| Crystal | Symmetry | System | Functional | Remark | Result | observed |
|---|---|---|---|---|---|---|
| tetragonal Pd<sub>3</sub>MnCa<sub>2</sub>As<sub>4</sub> | P-4m2, no. 115 | - | r²SCAN | - | states at the Fermi level per eV per atom of its element (Ca 3d) 0.16; states at the Fermi level per eV per atom of its element (Mn 3d) 0.39; states at the Fermi level per eV per atom of its element (Pd 4d) 0.35; states at the Fermi level per eV per atom of its element (As 4s) 0.042; states at the Fermi level per eV per atom of its element (As 4p) 0.42 | - |
| TlNi2S2 | I4/mmm | - | r²SCAN | - | field gradient Vzz (Tl) 0.16 ×10²¹ V/m²; field gradient's asymmetry (Tl) 0.00; field gradient Vzz (Ni) -2.57 ×10²¹ V/m²; field gradient's asymmetry (Ni) 0.00; quadrupole coupling size (Ni) 10.1 MHz; highest NQR line (Ni) 5.03 MHz | - |
| Rb2KTcO4 | I-4 | - | r²SCAN | - | formation energy -1.70 eV per atom | - |
| orthorhombic NiCoTi<sub>2</sub> | Amm2, no. 38 | - | r²SCAN | - | mean Bader charge (Ti) 1.31 e; mean Bader charge (Co) -1.33 e; mean Bader charge (Ni) -1.30 e | - |
| orthorhombic ZnHgMg<sub>2</sub>Te<sub>4</sub> | Pmm2, no. 25 | on the lattice of Cd2HgZnTe4 | GGA-PBEsol | without LO-TO splitting | highest zone-center phonon frequency 257 cm⁻¹ | - |
| monoclinic Hf<sub>6</sub>C<sub>5</sub>N | C2/m, no. 12 | (010) surface, top layer Hf<sub>2</sub>C<sub>2</sub>, then Hf<sub>2</sub>C<sub>2</sub> | r²SCAN | - | work function 3.45 eV | - |
| orthorhombic CuCaSrGe<sub>2</sub>Si | Fmmm, no. 69 | - | r²SCAN | - | states at the Fermi level per eV per atom of its element (Sr 4d) 0.22; states at the Fermi level per eV per atom of its element (Ca 3d) 0.13; states at the Fermi level per eV per atom of its element (Cu 3d) 0.035; states at the Fermi level per eV per atom of its element (Ge 4s) 0.003; states at the Fermi level per eV per atom of its element (Ge 4p) 0.15; states at the Fermi level per eV per atom of its element (Si 3p) 0.11 | - |
| triclinic C<sub>24</sub>H<sub>19</sub>NO<sub>5</sub>S | P1, no. 1 | - | r2SCAN+rVV10 | - | quadrupole coupling size (S) 26.2 MHz; highest NQR line (S) 13.4 MHz | - |
| orthorhombic La<sub>4</sub>AsPTe<sub>2</sub> | Pmm2, no. 25 | -1% biaxial strain in the (001) plane | PET-MAD-S 1.6 (machine-learned potential) | - | volume 31.0 Å³ per atom | - |
| Nb2Ni4Al3Ge3 | I4/mmm | at 5 GPa | r²SCAN | - | lowest optical phonon at the zone centre (negative if imaginary) 93.57 cm⁻¹ | - |
| orthorhombic copper silver sulfide | Pnma, no. 62 | Ag antisite on the Cu site, in the growth that favours it most | r2SCAN with HSE06 band edges | - | formation energy with Fermi level at valence band top (charge 0) 0.24 eV; formation energy with Fermi level at valence band top (charge -2) 3.10 eV | - |
| rhombohedral NbSe<sub>2</sub>H | R3m, no. 160 | - | SCAN+rVV10 | - | volume 16.9 Å³ per atom | - |
| LaTlSeTe | R3m | - | PET-OMat-S (machine-learned potential) | - | elastic constant C44 18.01 GPa; Poisson's ratio (Hill average) 0.266; longitudinal speed of sound in a polycrystal 2.785 km/s; transverse speed of sound in a polycrystal 1.574 km/s; elastic Debye temperature 158.4 K | - |
| orthorhombic NiTaB<sub>2</sub> | Pnma, no. 62 | - | r2SCAN + spin-orbit coupling | The undoped crystal's own electrons and holes change the coefficient by 10 μV/K or more up to 10²¹ per cm³ at 300 K, up to 10²¹ at 600 K and up to 10²¹ at 900 K, and the second set's often at heavier doping and lower temperature too. Those values hang on the overlap, and on giving electrons and holes the same relaxation time. r2SCAN can close a real gap. HSE06 gives these bands no gap | undoped conductivity over relaxation time (300 K) 180 ×10¹⁸ per Ω m s; undoped conductivity over relaxation time (600 K) 180 ×10¹⁸ per Ω m s; undoped conductivity over relaxation time (900 K) 190 ×10¹⁸ per Ω m s | - |
| trigonal Zn<sub>2</sub>MgP<sub>2</sub> | P-3m1, no. 164 | - | HSE | - | net magnetic moment 0.00 μB per atom | - |
| tetragonal Ga<sub>7</sub>Sr<sub>2</sub>Ge | P-4m2, no. 115 | - | r²SCAN | - | interband ε2 (0.5 eV) 32; interband ε2 (0.75 eV) 30; interband ε2 (1 eV) 25; interband ε2 (1.25 eV) 24; interband ε2 (1.5 eV) 22; interband ε2 (2 eV) 24 | - |
| monoclinic Sr(IO<sub>3</sub>)<sub>2</sub>·H<sub>2</sub>O | P2<sub>1</sub>/c, no. 14 | - | r2SCAN0 | - | formation energy -1.05 eV per atom | Sr(IO3)2(H2O)1 (phase not stated): formation enthalpy -1310.4 kJ/mol (298 K) |
| AlB2-type manganese diboride | - | at 300 K | r²SCAN | - | frequency below which heat is carried (50%) 137 cm-1; frequency below which heat is carried (90%) 479 cm-1 | - |
| orthorhombic Ga<sub>3</sub>Ag<sub>3</sub>Mg<sub>2</sub> | Pmmm, no. 47 | - | r²SCAN | - | mean Bader basin volume (Mg) 6.0 Å³; mean Bader basin volume (Ag) 21.8 Å³; mean Bader basin volume (Ga) 20.5 Å³ | - |
| tetragonal Ga<sub>2</sub>Ni<sub>2</sub>IrRuLi<sub>2</sub> | P-4m2, no. 115 | 1 + 1 superlattice | M11-L | - | density of states within about 0.4 eV of the Fermi level 0.463 states/eV per atom | - |
| monoclinic FeTi<sub>2</sub>O<sub>10</sub>P<sub>2</sub> | P2<sub>1</sub>/c, no. 14 | at 300 K | r2SCAN+U | - | lattice thermal conductivity (a) 3.7 W/(m K); lattice thermal conductivity (b) 3.8 W/(m K); lattice thermal conductivity (c) 3.0 W/(m K) | - |
| tetragonal BeRh<sub>5</sub>Mg<sub>2</sub>B<sub>2</sub> | P4/mbm, no. 127 | mobile electrons | r2SCAN + spin-orbit coupling | The undoped crystal's own electrons and holes change the coefficient by 10 μV/K or more up to 10²¹ per cm³ at 300 K, up to 10²¹ at 600 K and up to 10²¹ at 900 K, and the second set's often at heavier doping and lower temperature too. Those values, of which some even have their sign reversed, hang on the overlap, and on giving electrons and holes the same relaxation time. r2SCAN can close a real gap | Seebeck coefficient at 600 K (doping 1e+18 per cm³) 4 μV/K; Seebeck coefficient at 600 K (doping 1e+19 per cm³) 4 μV/K; Seebeck coefficient at 600 K (doping 1e+20 per cm³) 4 μV/K; Seebeck coefficient at 600 K (doping 1e+21 per cm³) 5 μV/K | - |
| trigonal CaSr<sub>2</sub>Te<sub>3</sub> | P-3m1, no. 164 | - | r2SCAN+rVV10 | - | gap slope with pressure -68.2 meV/GPa; theoretical gap slope with log volume 2.61 eV; theoretical least direct gap slope with log volume 1.71 eV; hydrostatic bulk modulus 38.2 GPa | - |
| monoclinic ScCuSe<sub>2</sub> | C2/m, no. 12 | - | r²SCAN | - | energy above hull 0.0 meV/atom; cohesive energy 4.54 eV/atom; density 5.33 g/cm³ | ScCuSe2 (trigonal, P-3): density 5.39 g/cm³ (X-ray) |